cubic lithium (Li) [Fm3̄m, cubic]; MEAM (force field); volume of the unit cell: 85.02 Å³; number of atoms in the cell: 4; volume per atom: 21.25 Å³
cubic calcium zirconate; r2SCAN+rVV10; volume of the unit cell: 69.05 Å³; number of formula units Z: 1; volume per atom: 13.81 Å³